Al$_{3}$CoMn$_{2}$ [C2/m] by r2SCAN -> largest atomic moment 3.09 μB, magnetisation 0.00 T, size of the spin polarisation at Fermi level 0.00 %, lead of parallel spins over the best other order -44 meV per magnetic atom
In$_{5}$Gd$_{3}$O$_{12}$ [P$\bar{6}$m2] by r2SCAN (remark: the magnetic order is undecided) -> largest atomic moment 6.75 μB, magnetisation 0.84 T, lead of parallel spins over the best other order 0.0 meV per magnetic atom
GdFe3O6 [Pnma] by r2SCAN -> largest atomic moment 6.86 μB, magnetisation 0.00 T, lead of parallel spins over the best other order -140 meV per magnetic atom
Ba$_{24}$Co$_{7}$O$_{40}$N [P$\bar{4}$m2] by r2SCAN+U (remark: the magnetic order is undecided) -> largest atomic moment 2.95 μB, magnetisation 0.06 T, lead of parallel spins over the best other order -2 meV per magnetic atom
IrCrO$_{5}$ [C2] by r2SCAN -> largest atomic moment 1.03 μB, magnetisation 0.00 T, size of the spin polarisation at Fermi level 0.00 %, lead of parallel spins over the best other order -6 meV per magnetic atom
LaFeSiH [P4/nmm] by r2SCAN -> largest atomic moment 2.49 μB, magnetisation 0.00 T, size of the spin polarisation at Fermi level 0.00 %, lead of parallel spins over the best other order -78 meV per magnetic atom
IrAlO$_{3}$ [P2$_{1}$/c] by r2SCAN (remark: the magnetic order is undecided) -> largest atomic moment 0.06 μB, magnetisation 0.02 T, size of the spin polarisation at Fermi level 2 %, lead of parallel spins over the best other order 0.0 meV per magnetic atom
TaCr$_{2}$O$_{6}$ [P4$_{2}$/mnm] by r2SCAN -> largest atomic moment 2.11 μB, magnetisation 0.63 T, size of the spin polarisation at Fermi level 100 %, lead of parallel spins over the best other order 32 meV per magnetic atom